Simulation summary

PET-OMAD-S (machine-learned potential) predicts that MoSb (space group P-6m2) has a lowest zone-center optical phonon frequency (negative if imaginary) of 237.1 cm-1, an average linear thermal expansion coefficient at 300 K of 6.541 ×10⁻⁶ K⁻¹, an average Grüneisen parameter at 300 K of 1.348, an isobaric heat capacity at 300 K of 47.10 J/(mol K) and a standard entropy at 298.15 K of 63.68 J/(mol K).